Computed values

We ran r2SCAN+rVV10 on zinc hexafluoroantimonate in No. 2 and found that its Vzz at the Zn nucleus is -1.04 ×10²¹ V/m², its Zn-site field-gradient asymmetry parameter is 0.72, its modulus of the zinc nuclear quadrupole coupling e²Qq/h is 3.05 MHz, its highest-frequency Zn NQR line is 0.846 MHz, its Vzz at the Sb nucleus is 5.23 ×10²¹ V/m² and its Sb-site field-gradient asymmetry parameter is 0.21.

When Sn7C in Pmm2 is calculated with LDA, the lowest optical-branch frequency at the BZ center (negative for an imaginary mode) is 38.55 cm-1.

When CuMg3O4 in No. 221 is calculated with r2SCAN, the Drude plasma frequency is 2.82 eV, the Fermi velocity vF (rms) is 4.23 ×10⁵ m/s and the bulk resistivity × electron mean free path is 26.9 ×10⁻¹⁶ Ω m².

We ran r2SCAN on Mg2Co5ZnB2 in P4/mbm and found that its magnetization is 0.12 T and its spin polarisation at the Fermi level is -4 %.